formula, symmetry, system, functional, minimum optical phonon frequency ω_min at the Γ point (imaginary modes negative) [cm^-1]
intermetallic LaCoAl₅, P4/mmm, at 6 GPa, GGA-PBEsol, 152.0